Computed values

crystal & space group & functional & inverse range of the screening [Å⁻¹] \\
\hline
ordered Cd0.8Zn0.2Te & #82 & a fit to the RPA's screening (on r2SCAN's bands) & 1.14 \\
corundum-type Mg4Ta2O9 & - & a fit to the RPA's screening (on r2SCAN's bands) & 1.42 \\